DFT results

Within r2SCAN+rVV10, Zn3PoBr4 in P1 is found to have a density of 5.06 g/cm³, an energy above competing phases of 36 meV/atom and a cohesive energy of 2.47 eV/atom. L12 LaPd₃ in Pm3̄m, #221 ((001) biaxial strain, ε_∥ = -3.6%, ε_⊥ = 0) was studied in r2SCAN (remark: without LO-TO splitting), where its highest zone-center phonon equals 182 cm⁻¹. Within a learned potential, quasi-harmonic to first order, on a structure that the potential relaxed and DFT didn't, Zr₂HgC in P6₃/mmc, #194 is found to have a mean linear thermal expansion at 300 K by a learned potential of 7.5 10⁻⁶/K, a mean linear thermal expansion from 300 to 1000 K by a learned potential of 8.1 10⁻⁶/K, a mean Grüneisen parameter at 300 K by a learned potential of 1.48, a thermal pressure coefficient at 300 K by a learned potential of 2.99 MPa/K, a thermal expansion along a at 300 K by a learned potential of 7.4 10⁻⁶/K and a thermal expansion along b at 300 K by a learned potential of 7.4 10⁻⁶/K. Within PBEsol, TiPdSi in P4/nmm, #129 is found to have a lowest optical phonon at the zone centre (negative if imaginary) of 123.0 cm⁻¹. Within Boltzmann equation in PET-MAD, on a structure that the potential relaxed and DFT didn't, Hf₂N₂Te in P6₃/mmc, #194 (temperature: 300) is found to have a mean lattice thermal conductivity at 300 K by the Boltzmann equation in a learned potential of 9.60 W/(m K), a lattice thermal conductivity in its best direction at 300 K by the Boltzmann equation in a learned potential of 12.21 W/(m K), a lattice thermal conductivity in its worst direction at 300 K by the Boltzmann equation in a learned potential of 4.38 W/(m K), a ratio of the best direction's lattice thermal conductivity to the worst's at 300 K by the Boltzmann equation in a learned potential of 2.79, a mean lattice thermal conductivity with one isotope of each element at 300 K by the Boltzmann equation in a learned potential of 10.08 W/(m K) and a mean width of the phonons, as a share of their frequency, at 300 K by the Boltzmann equation in a learned potential of 0.9 %. Within r2SCAN+rVV10, TcO₃Cl in R3m, #160 is found to have a density of 3.03 g/cm³ and a cohesive energy of 4.55 eV/atom. In the lab, NaSbSe2 (Fm-3m) shows a band gap of 1.3 eV (298 K, approximate). Within HSE06, NaSbSe₂ in Fd3̄m, #227 is found to have a computed least direct gap of 1.68 eV. rhombohedral potassium hexafluoroarsenate was studied in r2SCAN, where its formation energy equals -2.63 eV per atom.